r2SCAN+SOC run on cubic ordered Ga0.875Al0.125Sb (No. 216), n-type conduction (remark: The undoped crystal's own electrons and holes change the coefficient by 10 μV/K or more up to 10¹⁸ per cm³ at 600 K and up to 10¹⁹ at 900 K, and the second set's often at heavier doping and lower temperature too. Those values hang on the gap, and on giving electrons and holes the same relaxation time. r2SCAN usually makes a gap too narrow. HSE06 gives these bands a gap of 0.76 eV) finished: largest ratio of power factor to scattering time at 300 K = 8.5 ×10¹⁰ W/(m K² s), largest ratio of power factor to scattering time at 600 K = 29 ×10¹⁰ W/(m K² s), largest ratio of power factor to scattering time at 900 K = 64 ×10¹⁰ W/(m K² s)
DFT (r2SCAN) run on BaPtCuZn (R3m) finished: theoretical fundamental gap including spin–orbit effects = 0.00 eV
DFT-PBEsol run on tetragonal hafnium thorium fluoride HfThF8 (No. 119) finished: static dielectric constant κ = 8.6
DFT (r2SCAN) run on cubic TiIrZnAl intermetallic (No. 216) (remark: without LO-TO splitting) finished: ω_max(Γ) = 297 cm-1
r2SCAN+rVV10 run on triclinic gadolinium cobalt iodide Gd7CoI12 (No. 1), for T = 600 K finished: phonon thermal conductivity along the a axis = 0.36 W/mK, b-direction phonon thermal conductivity k_ph = 0.36 W/mK, κ_ph ∥ c = 0.37 W/mK
r2SCAN+rVV10 shifted to the HSE06 gap run on monoclinic CsSbSiS4 (No. 11) finished: refractive index extrapolated to infinite wavelength = 2.38, ε_inf = 5.66, n at 589 nm = 2.56, Δn (long-wavelength limit) = 0.076, refractive-index anisotropy at 589 nm = 0.112, direct absorption edge (α = 1 μm⁻¹) = 2.68 eV
r2SCAN+rVV10 run on monoclinic Sr2GaGeAs (No. 11) finished: onset of interband transitions = 0.78 eV, solar absorptance α_s (opaque) = 60 %, light transmittance τ_v of a 10 nm layer = 37 %, bandwidth of hyperbolic dispersion = 0.00 eV, interband ε_2 averaged over 800–2500 nm = 7.9
r2SCAN+rVV10 run on triclinic C16H24N6O22 (No. 2) finished: splitting of the top two valence bands = 0.00 eV
a fit to the RPA's screening (on r2SCAN's bands) run on Yb2AlTaO6 (P21/c) finished: range-separation parameter of the model dielectric function = 1.41 Å⁻¹
DFT (r2SCAN) run on monoclinic Ca3Pd4Zn2 intermetallic (No. 12) finished: R(450 nm) = 46 %, R(550 nm) = 53 %, R(633 nm) = 56 %, R(650 nm) = 56 %
r2SCAN and r2SCAN+rVV10 run on monoclinic ordered Sn0.75Ge0.25Se (No. 6) (remark: signs depend on the cell's orientation) finished: r33 = -3.48 pm/V, r11 = 1.72 pm/V, r62 = -1.25 pm/V, r31 = -0.85 pm/V, r51 = -0.77 pm/V, r23 = -0.64 pm/V
r2SCAN with HSE06 band edges run on zinc blende AlN, nitrogen self-interstitial (remark: further charges may be stable) finished: spectral width of the emission at T = 300 K (h⁺ capture, initial q = 0) = 0.79 eV
r2SCAN with HSE06 band edges run on rhombohedral NaBS2 (No. 167), phosphorus on the sulfur site, Wyckoff site 18e at 0.88, 0, 0.25, growth conditions giving the lowest defect formation energy finished: defect formation energy ΔH_D,q (q = +1, E_F = E_V) = 1.78 eV, defect formation energy ΔH_D,q (q = 0, E_F = E_V) = 2.15 eV, defect formation energy ΔH_D,q (q = -1, E_F = E_V) = 3.24 eV
DFT (r2SCAN) run on tetragonal LuTi2Ga4 intermetallic (No. 139) finished: elastic stiffness C11 = 196 GPa, elastic stiffness C12 = 87.9 GPa, elastic stiffness C13 = 53.8 GPa, elastic stiffness C33 = 176 GPa, elastic stiffness C44 = 54.9 GPa, elastic stiffness C66 = 104 GPa
DFT (r2SCAN) run on trigonal CaMgIr2Ga2 intermetallic (No. 164) finished: plasma frequency ω_p = 4.53 eV, RMS Fermi velocity = 6.84 ×10⁵ m/s, electrical resistivity times electron MFP = 16.8 ×10⁻¹⁶ Ω m², minimum plasma energy ħω_p = 2.41 eV, maximum Drude plasma frequency = 5.28 eV, product of bulk resistivity and mean free path (ρ_0λ) along the optimal axis = 12.6 ×10⁻¹⁶ Ω m²
hybrid DFT (HSE06) run on triclinic C6H8N2O2S (No. 2) finished: theoretical VBM–CBM gap = 3.70 eV